First-principles data

According to r2SCAN+rVV10, SnS (P1̄) (remark: without LO-TO splitting) has a top zone-centre optical mode of 255 cm⁻¹.
According to r2SCAN, Mo₁₅Se₁₉ (R3̄c) has a ρ × λ (worst axis) of 174 ×10⁻¹⁶ Ω m².
According to r2SCAN+rVV10 with HSE06 band edges, tungsten diselenide (0001) with a gold(I) bromide (001) overlayer has a valence band lineup (AuBr measured from WSe₂) of -0.741 eV and a conduction band lineup (AuBr measured from WSe₂) of 0.347 eV.
According to r2SCAN+rVV10, AgNb₄S₈ (R3m) has a magnetic moment of 0.14 μB per atom.
According to r2SCAN, Ag3Al (I4/mmm) has a position of the reflectivity dip of 440 nm and a R at the reflectance dip of 59 %.
At the r2SCAN+rVV10 and r2SCAN level, Rb₂Pt₃S₄ (Fmmm) shows a Frohlich constant for electrons of 1.95, a binding energy of the electron polaron of 26 meV, a polaron mass for electrons of 1.4 m_0, a dimensionless Fröhlich hole–phonon coupling constant of 1.90, a hole polaron binding energy of 25 meV and a polaronic hole mass of 1.4 m_0.
According to HSE06+D3(BJ), a neutral boron vacancy (V_B) in LiYB₄H₁₆ (P4̄2m) (supercell of 44 atoms) has a calculated largest spacing between adjacent energy levels near the Fermi level of 4.580 eV, a calculated ε(lowest unoccupied) − ε(highest occupied) of 1.620 eV, a net spin magnetisation per cell of 1 μ_B and a largest local magnetic moment (spin contribution) of 0.381 μ_B.
According to PBEsol, Cr₃Co₂SiN (Fd3̄m) has a B_0 of 254 GPa.
According to r2SCAN+rVV10, TlAg₂RuBr₈ (P2/m) has a DOS at E_F with SOC of 0.24 per eV per atom.
According to r2SCAN, a random alloy of RuSi₀.₅Al₀.₅ (Pm3̄m) has an E_form of -0.76 eV/atom.
According to r2SCAN, Sc₄PS₃ (Pm3̄m) (remark: metallic, and in good metals electrons carry most of the heat) has a K/μ of 1.59, a longitudinal sound velocity v_L of 7.43 km/s, a transverse wave speed c_T of 4.34 km/s, an average speed of sound of 4.82 km/s, a Debye temperature T_D of 548 K and a minimal lattice thermal conductivity (k_min) of 1.3 W/m·K.
According to r2SCAN+rVV10, Cs₂RbPaSe₄ (P2/m) has a Pa rms displacement from equilibrium along a, ⟨u_a²⟩^(1/2), at 298 K of 0.103 angstrom, an rms vibrational amplitude of Pa in the b direction at 298 K of 0.085 angstrom, an rms displacement of Pa along c at 298 K of 0.101 angstrom, a Se rms displacement from equilibrium along a, ⟨u_a²⟩^(1/2), at 298 K of 0.122 angstrom, an rms vibrational amplitude of Se in the b direction at 298 K of 0.118 angstrom and an rms displacement of Se along c at 298 K of 0.122 angstrom.
According to r2SCAN+U+rVV10 shifted to the HSE06 gap, RbAgMnCl₄ (P2₁/m) has a RI (long-wavelength limit) of 1.74, a high-frequency dielectric constant of 3.04, a refractive index at 589 nm of 1.77, a long-wavelength refractive-index anisotropy of 0.040, a Δn(589 nm) of 0.042 and an Abbe number V_d of 38.
According to r2SCAN, CaAgAu₄In₂ (R3̄m) has a bare conduction-electron plasma energy E_p of 6.45 eV, a minimum unscreened plasma energy over polarizations of 5.45 eV, a lowest plasmon energy of 10.59 eV, a −ε′/ε″ (633 nm) of 1.5, a solar absorptivity of the opaque material of 24 % and a visible light transmission (VLT) through a 10 nm film of 34 %.
At the HSE06 level, Pb₂NiNpO₈ (Cmmm) shows a calculated band gap of 2.48 eV.
At the a hydrogen-like model (on r2SCAN+rVV10's band mass) level, sodium at the germanium position (Na_Ge) in ordered GeTe₀.₈₇₅Se₀.₁₂₅ (R3m) (remark: a hydrogen-like estimate) shows an E_A − E_VBM of the defect (DD-RSH-CAM) of 0.00 eV and a distance of the deepest charge transition level from the closer band edge, calculated with DD-RSH-CAM of 0.00 eV.